HSE06 with spin-orbit coupling run on BiSbC3H6Te2Cl2 (#6) finished: spin splitting at the conduction edge in HSE06 = 12 meV, linear coefficient of the conduction edge's spin splitting in HSE06 = 0.55 eV Å, share of Rashba's pattern in the conduction edge's spins in HSE06 = 99 %, share of the conduction edge's spins on one axis in HSE06 = 52 %, overall share of the conduction edge's spins on one axis in HSE06 = 52 %, valley splitting of the valence edge in HSE06 = 0.000 meV